Q: What does HSE06 give for MnRuBr6 (space group C2/m) (-0.8% biaxial strain in the (010) plane)?
A: The largest atomic spin magnetic moment is 4.522 μB.

Q: What does HSE12s give for Co2NbSi2 (space group No. 139) (remark: without LO-TO splitting)?
A: The highest Γ-point phonon frequency is 563 cm⁻¹.

Task: estimate the r²SCAN result for Ba3Mg2Au4 (space group No. 12).
Answer: unscreened plasma frequency 3.17 eV, vF,rms 4.10 ×10⁵ m/s, resistivity–mean free path product (ρλ) 22.3 ×10⁻¹⁶ Ω m², smallest intraband plasma frequency 2.70 eV, maximum plasma energy ħω_p 3.48 eV and product of resistivity and electron mean free path along the most favourable axis 19.3 ×10⁻¹⁶ Ω m²

Task: estimate the r²SCAN result for the (10-11) facet of hcp holmium (top layer Ho, then Ho) (remark: 4f moments left out).
Answer: local magnetic moment of the topmost Ho atoms 0.29 μB

Q: What does r2SCAN+rVV10 give for SrCa8As6 (space group No. 148) (at 300 K)?
A: The phonon frequency below which 50% of the heat is carried for a grain size of 100 nm is 56 cm⁻¹ and the phonon frequency below which 90% of the heat is carried for a grain size of 100 nm is 129 cm⁻¹.

Task: estimate the PBEsol result for Nb2MoCo (space group P4/mmm).
Answer: enthalpy of formation -0.07 eV/atom

Task: estimate the PBEsol+U result for FeNbTe3 (space group No. 11) (remark: without LO-TO splitting).
Answer: highest Γ-point phonon frequency 262 cm⁻¹

Task: estimate the r²SCAN result for Pd5SiBi (space group No. 123).
Answer: number of electrons in occupied 6p states per Bi atom 3.1 and occupied Bi 6p band center relative to the Fermi level -4.39 eV

Q: What does r²SCAN give for Ru2Ge3 (space group Pbcn) (at 600 K)?
A: The intragranular κ_lat along the a axis (grain size 100 nm) is 1.4 W/(m·K), the b-axis κph within one 100 nm crystallite is 1.4 W/(m·K) and the κL along c in a single 100 nm grain is 1.5 W/(m·K).

Q: What does PBEsol give for Cd7BeS7Se (space group R3m)?
A: The theoretical electronic band gap is 1.09 eV.

Q: What does r²SCAN give for Sc4PdAl (space group No. 216)?
A: The number of electrons in occupied 3d states per Sc atom is 1.8, the occupied Sc 3d band center relative to the Fermi level is -1.33 eV, the number of electrons in occupied 4d states per Pd atom is 9.2, the occupied Pd 4d band center relative to the Fermi level is -3.98 eV, the number of electrons in occupied 3p states per Al atom is 2.7 and the occupied Al 3p band center relative to the Fermi level is -2.32 eV.

Q: What does r²SCAN give for IrGe4 (space group No. 68)?
A: The ε2^inter(0.5 eV) is 42, the ε2^inter(0.75 eV) is 27, the ε2^inter(1 eV) is 23, the ε2^inter(1.25 eV) is 23, the ε2^inter(1.5 eV) is 26 and the ε2^inter(2 eV) is 23.

Q: What does r²SCAN give for Ta2MoZn (space group No. 123)?
A: The volume-normalised absorption cross-section of a small spherical particle in water over 400–700 nm is 9.7 μm²/μm³ and the volume-normalised absorption cross-section of a small spherical particle in water over 700–1350 nm is 3.4 μm²/μm³.

Q: What does r²SCAN give for VCoRhZn (space group P4mm)?
A: The unscreened plasma frequency is 2.64 eV, the vF,rms is 2.44 ×10⁵ m/s, the resistivity–mean free path product (ρλ) is 18.8 ×10⁻¹⁶ Ω m², the smallest intraband plasma frequency is 2.55 eV, the maximum plasma energy ħω_p is 2.81 eV and the product of resistivity and electron mean free path along the most favourable axis is 16.8 ×10⁻¹⁶ Ω m².

Task: estimate the r2SCAN+rVV10 result for Sn(101)/IrO2(100), lattice match 2.
Answer: work of separation (WoS) 2.58 J m-2, shortest film–substrate distance 2.08 Å and work function difference (Sn minus IrO2) -2.00 eV

Task: estimate the r2SCAN+U+rVV10 shifted to the HSE06 gap result for K2Cu2MnBr6 (space group No. 12).
Answer: n at 589 nm along the indicatrix axis 19° from the crystallographic c axis 1.91, b-axis refractive index at 589 nm 1.96 and n(589 nm) at 13° from the a axis 1.98

Task: estimate the r²SCAN result for the (011) facet of Sc2Zn (space group No. 63).
Answer: work function 3.29 eV

Q: What does r2SCAN+U give for RaCeMn2O5 (space group P4/mmm)?
A: The ε2^inter(0.5 eV) is 4.2, the ε2^inter(0.75 eV) is 0.48, the ε2^inter(1 eV) is 0.14, the ε2^inter(1.25 eV) is 0.10, the ε2^inter(1.5 eV) is 0.30 and the ε2^inter(2 eV) is 0.34.

Q: What does r²SCAN give for Ti2PdPt5 (space group No. 55)?
A: The ε2^inter(0.5 eV) is 14, the ε2^inter(0.75 eV) is 25, the ε2^inter(1 eV) is 39, the ε2^inter(1.25 eV) is 33, the ε2^inter(1.5 eV) is 32 and the ε2^inter(2 eV) is 47.

Task: estimate the r²SCAN result for SrAgAu (space group No. 62).
Answer: unscreened free-carrier plasma energy ħω_p 4.31 eV, smallest eigenvalue of the unscreened plasma frequency tensor 3.78 eV, lowest plasmon frequency 7.13 eV, localized surface plasmon resonance quality factor −ε1/ε2 at 633 nm 0.17, total solar absorptance of an opaque surface 40 % and T_lum (film thickness 10 nm) 29 %

Task: estimate the r²SCAN result for the (001) facet of Na3BSe3 (space group No. 14).
Answer: surface ionization energy 4.77 eV

Task: estimate the r²SCAN result for CoRhTe6 (space group No. 148).
Answer: volume-normalised absorption cross-section of a small spherical particle in water over 400–700 nm 11 μm²/μm³ and volume-normalised absorption cross-section of a small spherical particle in water over 700–1350 nm 3.6 μm²/μm³

Q: What does r²SCAN give for Lu(OH)Se (space group P21/m)?
A: The ratio of bulk modulus to shear modulus is 2.23, the longitudinal wave velocity is 4.03 km s⁻¹, the transverse sound velocity is 2.13 km s⁻¹, the mean sound velocity vm is 2.39 km s⁻¹, the Debye temperature is 283 K and the κ_min is 0.73 W/(m·K).

Task: estimate the r²SCAN result for interstitial N in amorphous SrTiO3 (mean over sites, Fermi level at the valence band's top, against N2 molecules) (remark: the same calculation in HSE06 failed its lab check; a learned potential made the glass).
Answer: defect formation energy E_f in the +1 charge state 1.39 eV, defect formation energy E_f in the 0 charge state 3.00 eV, defect formation energy E_f in the -1 charge state 4.98 eV, defect formation energy E_f in the -2 charge state 7.79 eV and defect formation energy E_f in the -3 charge state 9.96 eV

Task: estimate the r²SCAN result for Rh5Ir4Cu (space group No. 123).
Answer: unscreened plasma frequency 6.96 eV, vF,rms 4.94 ×10⁵ m/s, resistivity–mean free path product (ρλ) 5.43 ×10⁻¹⁶ Ω m², smallest intraband plasma frequency 5.20 eV, maximum plasma energy ħω_p 7.69 eV and product of resistivity and electron mean free path along the most favourable axis 4.47 ×10⁻¹⁶ Ω m²

Task: estimate the r2SCAN and HSE06 result for Gd3SbO7 (space group No. 63).
Answer: highest longitudinal-optic (LO) polar mode frequency 741 cm⁻¹

Task: estimate the r2SCAN+rVV10 result for KGe3As3 (space group No. 62).
Answer: shortest Ge–As distance 2.41 Å and shortest K–As distance 3.31 Å

Task: estimate the r2SCAN, against HSE06's band edges result for C_i in Bi2MoO6 (space group No. 41).
Answer: donor ionisation energy (EC − ED) 0.10 eV and trap depth of the deepest defect level, relative to the nearest band edge 0.95 eV

Task: estimate the r2SCAN+rVV10 with HSE06 band edges result for K_Ba in BaGaAlTe4 (space group No. 125) (in the growth that favours it most).
Answer: ΔEf(q = 0) with the Fermi energy at the VBM 0.97 eV and ΔEf(q = -1) with the Fermi energy at the VBM 1.04 eV

Q: What does r²SCAN give for Ni6GaAl3 (space group No. 11)?
A: The enthalpy of formation is -0.50 eV/atom.

Task: estimate the HSE06 with spin–orbit coupling result for Ag2CdSnSe2S2 (space group Fmm2).
Answer: Seebeck coefficient S (undoped, DOS scattering, 600 K) -759 uV/K and Seebeck coefficient S (undoped, DOS scattering, 900 K) -499 uV/K

Q: What does r2SCAN+rVV10 give for the Ag(111)/andalusite-structured Al2SiO5(101) interface (remark: this method failed a lab check: a work of adhesion's change between two substrates)?
A: The interfacial cleavage energy is 0.57 J m-2, the work of adhesion (capped at twice the metal surface energy) is 0.57 J m-2 and the θc is 123 deg.